AcOBr in P4/nmm, holes by HSE06 + SOC -> Seebeck coefficient at 900 K (doping 1e+18 per cm³) 740 μV/K, Seebeck coefficient at 900 K (doping 1e+19 per cm³) 543 μV/K, Seebeck coefficient at 900 K (doping 1e+20 per cm³) 350 μV/K, Seebeck coefficient at 900 K (doping 1e+21 per cm³) 181 μV/K